First-principles data

compound	space group	theory	result
HfTiSi4	C2/m, no. 12	PET-MAD-S 1.6 (machine-learned potential)	unit cell volume 364.0 Å³; number of formula units Z 4
NaHgF3	P213, no. 198	r²SCAN	volume of the conventional unit cell (20 atoms) 305.0 Å³